1. NaTlFe2Br8 [C2/m]: r2SCAN+U+rVV10 absolute value of the spin moment μ$_{S}$ at the Fe site (SOC included) 3.88 Bohr magnetons
2. C27H22N2O [P-1], at 2 GPa: HSE06+D3(BJ) theoretical lowest direct bandgap 2.663 eV, hole effective mass (harmonic mean over directions) 1.964 m₀
3. EuInGe2O7 [C2]: DFT (r2SCAN) saturation magnetisation μ_0M_s 0.47 T
4. Fe$_{3}$Co [P$\bar{6}$m2, #187]: PBEsol+DMFT at 600 K with a fixed double counting, paramagnetic DMFT bandgap E$_{g}$ in the PM phase 0.0 eV, DMFT mass enhancement 2.99, linear specific-heat coefficient γ (DMFT, per f.u.) 62.0 mJ/(mol K²), largest equal-time local moment along one axis in DMFT 2.30 Bohr magnetons, DMFT long-time local moment along one axis in the paramagnetic state, maximum over sites 1.54 Bohr magnetons
5. GaTaO4 [I41md]: DFT (r2SCAN) linear pressure coefficient of E$_{g}$ 6.2 meV/GPa, theoretical volume deformation potential of the band gap a$_{V}$ -1.45 eV, theoretical change in the smallest direct energy gap per unit volumetric strain -1.45 eV, hydrostatic bulk modulus 232 GPa
6. In$_{2}$GeSe [I$\bar{4}$2d, #122], Ge self-interstitial, growth conditions giving the lowest defect formation energy: r2SCAN+rVV10 with HSE06 band edges (remark: further charges may be stable) formation energy for E$_{F}$ in the middle of the band gap 1.53 eV
7. rhombohedral Sb$_{2}$TeSe$_{2}$(0001) on top of hexagonal MoTe$_{2}$(0001), lattice match 2: r2SCAN+rVV10 with HSE06 band edges VBO (Sb$_{2}$TeSe$_{2}$ − MoTe$_{2}$) 0.0587 eV, CBO (Sb$_{2}$TeSe$_{2}$ − MoTe$_{2}$) -0.646 eV
8. Ia-3 Y2O3(110) on F-43m BP(110): r2SCAN+rVV10 with HSE06 band edges VBO (Y$_{2}$O$_{3}$ − BP) -2.58 eV, CBO (Y$_{2}$O$_{3}$ − BP) 1.15 eV
9. Sr2AuGa2 [C2/m]: DFT (r2SCAN) N(E$_{F}$) 0.53 per eV per atom
10. Nb$_{8}$B$_{4}$Sn$_{2}$SeS [Imm2, #44]: SevenNet-l3i5 (machine-learned potential) isotropic aggregate V$_{S}$ 2.495 km/s, Debye temperature (elastic) 331.5 K
11. CaMg$_{2}$Ga [P4/nmm, #129]: DFT (r2SCAN) perceptual lightness L* 88, CIELAB a* (+ red, − green) -2, CIE b* -2, C*$_{ab}$ 3
12. CaPbSn$_{4}$ [Immm, #71]: DFT (r2SCAN) theoretical band gap 0.0 eV